Computed values

formula & space group & system & method & remark & result \\
\hline
Pb8Zr5Ti3O24 & Pm & - & r2SCAN shifted to the HSE06 gap & - & RI at 589 nm (40° from the c axis) 2.40; nb(589 nm) 2.43; refractive index at 589 nm for light polarized at 41° to a 2.46 \\
C2/c GdNbO4(110) on R-3 TiNb3O6(11-20) & - & - & r2SCAN+rVV10 & - & work of separation 0.94 J/m²; d_min (film–substrate) 2.13 angstrom; interfacial dipole energy -0.59 eV \\
AcLuO3 & Cm & - & DFT-PBEsol & doubtful: the cell's symmetry or starting geometry may have kept it from a lower structure & low-frequency dielectric constant 20.4 \\
monoclinic PbTi3O7 & No. 11 & Tl_Pb, in the growth environment that most promotes this defect & r2SCAN with HSE06 band edges & - & formation energy ΔEf with the Fermi level at the center of the bandgap 0.45 eV \\
CrRuSb6 & C2/m & - & r2SCAN+rVV10 & - & shortest Ru–Sb bond length 2.61 angstrom; shortest Cr–Sb bond length 2.70 angstrom \\
monoclinic Y4CoPtPd & No. 10 & - & DFT-PBEsol & without LO-TO splitting & highest phonon wavenumber at q = 0 (without LO–TO splitting) 203 cm^-1 \\
B2SO6 & I-42m & - & DFT-HSE06 & - & calculated band-gap energy 8.24 eV \\
monoclinic SnGe2As3 & No. 12 & - & r2SCAN+rVV10 & - & in-plane effective electron mass m*e,∥ 0.10 m₀; electron DOS mass mde 0.11 m₀; conduction band effective density of states Nc at 300 K 9.5e+17 cm⁻³; E_CB2 − E_CB1 0.20 eV; hole effective mass 0.30 m₀; intralayer hole effective mass 0.47 m₀ \\
Al2CS & P-4m2 & Si on Al's site, in the growth that favours it most & r2SCAN with HSE06 band edges & - & formation energy E_f of the defect with charge +1 for a Fermi level at the top of the valence band -0.54 eV; formation energy E_f of the defect with charge 0 for a Fermi level at the top of the valence band 0.61 eV \\
(100) monoclinic Cu4FeGe2S7 surface & No. 5 & terminated by CuS over CuS and GeS & DFT-r2SCAN & - & surface energy σ 0.61 J/m² \\
LaTm4OsTe4 & I4/mmm & - & r2SCAN+rVV10 & - & crystallographic density Dx 9.14 g/cm³; energy above the convex hull of competing phases 166 meV atom⁻¹; electronic density of states at the Fermi level N(EF) 0.47 per eV per atom \\
orthorhombic ScFeCo & No. 74 & - & SevenNet-l3i5 (machine-learned potential) & without LO-TO splitting & highest phonon wavenumber at q = 0 (without LO–TO splitting) 255 cm^-1 \\
monoclinic AlVTe2O8 & No. 14 & - & r2SCAN with spin–orbit coupling & - & VB spin splitting 0.00 meV; k-linear spin-splitting coefficient of the valence band 0.00 eV Å; spin splitting of the conduction band 0.00 meV; conduction-band spin-splitting coefficient α 0.00 eV Å \\
Cs2Zn(CO3)2 & R-3m & - & r2SCAN+rVV10 & - & me* 0.70 m₀ \\
tetragonal BaSr4Sc10Zr10Sb10S5 & No. 87 & - & DFT-r2SCAN & - & elastic shear modulus 37 GPa; Young modulus 95 GPa \\
tetragonal ScRhIr2 & No. 123 & - & DFT-HSE06 & - & calculated band-gap energy 0.00 eV \\
orthorhombic C4H4N2O10V4Zn & No. 63 & - & r2SCAN+rVV10 & - & distance to the convex hull 130 meV atom⁻¹; energy of cohesion 5.47 eV/atom; crystallographic density Dx 3.00 g/cm³ \\
monoclinic NaCa2OsO6 & No. 14 & - & DFT-r2SCAN & - & magnetization M 0.10 μB/atom \\
tetragonal Cs2PbSnI6 & No. 123 & - & r2SCAN+rVV10 & - & principal EFG component Vzz at the Cs site -0.013 ×10²¹ V/m²; Cs quadrupolar asymmetry parameter ηQ 0.00; size of the Cs NMR quadrupolar coupling CQ 0.0011 MHz; highest pure quadrupole resonance frequency of cesium 0.0002 MHz; principal EFG component Vzz at the Pb site 0.063 ×10²¹ V/m²; Pb quadrupolar asymmetry parameter ηQ 0.00 \\
cubic Hg3Te2Cl2 & No. 199 & - & r2SCAN+rVV10 and r2SCAN & - & C11 38.2 GPa; C12 18.2 GPa; C44 8.2 GPa \\
tetragonal Ca2Au3InAl4 & No. 115 & - & DFT-r2SCAN & - & imaginary part of the interband dielectric function at 0.5 eV 80; imaginary part of the interband dielectric function at 0.75 eV 34; imaginary part of the interband dielectric function at 1 eV 24; imaginary part of the interband dielectric function at 1.25 eV 19; imaginary part of the interband dielectric function at 1.5 eV 15; imaginary part of the interband dielectric function at 2 eV 13 \\
Zn5Te4S & Imm2 & (010) surface, ending in Zn over Te, Te, Zn and ZnS, from the bulk band edges & DFT-HSE06 & - & VBM depth below vacuum 5.42 eV \\
rhombohedral Li2Sn2Te3 & No. 166 & - & DFT-r2SCAN & - & E_form -0.62 eV/atom \\
triclinic C5H18CeClO10 & No. 2 & - & r2SCAN+rVV10 & - & on-site magnetic moment m_Ce 0.95 Bohr magnetons \\
P63/mmc Tb(10-11) on Cmcm YSi(001) & - & - & r2SCAN+rVV10 & - & work of separation 2.02 J/m²; d_min (film–substrate) 2.80 angstrom; contact potential 0.0663 eV \\
rhombohedral Sc4NiPdCu2 & No. 166 & - & DFT-r2SCAN & - & Bader partial charge averaged over Sc sites 1.52 e; Bader partial charge averaged over Ni sites -1.70 e; Bader partial charge averaged over Pd sites -1.81 e; Bader partial charge averaged over Cu sites -1.28 e \\
monoclinic Mn2PtSe6 & No. 12 & - & r2SCAN+rVV10 shifted to the HSE06 gap & - & RI at 589 nm (48° from the c axis) 3.87; refractive index at 589 nm for light polarized at 34° to a 3.14; nb(589 nm) 3.82 \\
trigonal YSc2N3 & No. 164 & - & G0W0@r2SCAN & - & G₀W₀/r²SCAN gap difference Eg(direct) − Eg(fundamental) 0.81 eV \\
orthorhombic K2Ni3Se4 & No. 70 & - & DFT-r2SCAN & - & calculated direct band gap 0.75 eV \\
monoclinic Rb3Ho2YS6 & No. 12 & - & r2SCAN+rVV10 & - & shortest Ho–S bond length 2.75 angstrom; shortest Y–S bond length 2.76 angstrom; shortest Rb–S bond length 3.29 angstrom \\
8H-zinc(II) sulfide & - & N_S, growth environment in which the defect forms most readily, lattice site 2b (1/3, 2/3, 0.22) & r2SCAN with HSE06 band edges & - & formation energy E_f of the defect with charge -1 for a Fermi level at the top of the valence band 3.18 eV \\
trigonal AgCuNiF6 & No. 163 & - & r2SCAN+U & - & distance to the convex hull 17 meV atom⁻¹; crystallographic density Dx 4.98 g/cm³ \\